We ran r2SCAN on tetragonal NaAg2US4 [I-4m2, #119] and found that its hull distance is 26 meV atom⁻¹, its cohesive energy of the solid is 4.03 eV/atom, its electronic density of states at the Fermi level N(E_F) is 0.08 per eV per atom, its band-structure Sommerfeld coefficient γ_band is 1.44 mJ/(mol K²), its D_calc is 6.08 g/cc and its DFT+SOC formation energy is -1.026 eV/atom.

When LaPt2Zn [R-3m] is calculated with r2SCAN, the hull distance is 25 meV atom⁻¹, the cohesive energy of the solid is 5.19 eV/atom, the electronic density of states at the Fermi level N(E_F) is 0.29 per eV per atom, the band-structure Sommerfeld coefficient γ_band is 2.76 mJ/(mol K²), the D_calc is 11.93 g/cc and the DFT+SOC formation energy is -0.956 eV/atom.

We ran r2SCAN on monoclinic HfZr2Ni2Pd2As4 [Pm, #6] and found that its hull distance is 28 meV atom⁻¹, its cohesive energy of the solid is 5.11 eV/atom, its electronic density of states at the Fermi level N(E_F) is 0.12 per eV per atom, its band-structure Sommerfeld coefficient γ_band is 3.1 mJ/(mol K²), its D_calc is 8.77 g/cc and its DFT+SOC formation energy is -0.861 eV/atom.

When monoclinic Li2Mn2N3 [C2/m, #12] is calculated with r2SCAN, the hull distance is 79 meV atom⁻¹, the cohesive energy of the solid is 3.97 eV/atom, the electronic density of states at the Fermi level N(E_F) is 0.18 per eV per atom, the band-structure Sommerfeld coefficient γ_band is 2.87 mJ/(mol K²) and the D_calc is 3.74 g/cc.